At the PBEsol level, ScGaN2 [Pmc21] shows a unit-cell volume of 101.4 Å³ and a number of atoms in the cell of 8.

At the r2SCAN+rVV10 level, C8H20BiCuI5N [P-1] shows a unit-cell volume of 979.9 Å³ and a number of formula units Z of 2.

At the WC level, Ag2LiBr3 [Cmmm] shows a unit-cell volume (24 atoms) of 545.1 Å³.

According to r2SCAN+SOC, AgCu4Au [F-43m] has a unit-cell volume (24 atoms) of 322.9 Å³.

According to revPBE+D3, ZrCl4 (zirconium chloride) [P2/c] has a unit-cell volume of 271.3 Å³, a number of formula units Z of 2 and a volume per atom of 27.13 Å³.

According to PBEsol, InC [Fm-3m] has a unit-cell volume (Z = 4) of 108.3 Å³ and a volume per atom of 13.54 Å³.

According to r2SCAN, MgPd3Ag [C2/c] has a unit-cell volume of 312.8 Å³, a number of atoms in the cell of 20 and a volume per atom of 15.64 Å³.

At the HSE06 level, Sn3Pb [I-42d] shows a unit-cell volume (16 atoms) of 457.9 Å³.

At the PBEsol level, ScSb (scandium monoantimonide) [P63/mmc] shows a unit-cell volume (8 atoms) of 198.3 Å³.

According to MACE-MPA-0 (machine-learned potential), MnNi5 [P4/mmm] (remark: not the ground state) has a unit-cell volume (6 atoms) of 67.03 Å³.

At the PET-OMAD-S (machine-learned potential) level, Ba4Bi3 [I-43d] shows a unit-cell volume of 1160 Å³ and a number of atoms in the cell of 28.

According to r2SCAN+rVV10, ThSrNa2S4 [P2/m] has a unit-cell volume of 198.8 Å³, a number of atoms in the cell of 8 and a volume per atom of 24.85 Å³.